crystal & space group & theory & result \\
\hline
NbWC$_{2}$ (niobium tungsten carbide) & P-6m2, no. 187 & PBEsol & density 11.59 g/cm³; mean distance to the nearest neighbour 2.199 Å; lattice constant a 2.954 Å; lattice constant c 11.40 Å; mean distance from the Nb site to its 6 nearest neighbours 2.254 Å \\
B8O11Cl2 & Cmc21 & r2SCAN+rVV10 & density 2.99 g/cm³; energy above competing phases 27 meV/atom; cohesive energy 6.39 eV/atom \\
K$_{2}$CoCl$_{6}$ (potassium cobalt chloride) & I4/mmm, no. 139 & r2SCAN+U+rVV10 & density 2.72 g/cm³; energy above competing phases 67 meV/atom \\
MgMn$_{2}$As$_{2}$ (magnesium manganese arsenide) & P-3m1, no. 164 & r2SCAN+rVV10 & density 4.90 g/cm³; energy above competing phases -11 meV/atom; cohesive energy 3.52 eV/atom \\